Simulation summary

Calculations on Ba in 8 nm of Al5Ga17In14N36 with HSE06 multiphonon and radiative capture coefficients in Shockley-Read-Hall statistics yield a log10 of the SRH lifetime of -8.24 s.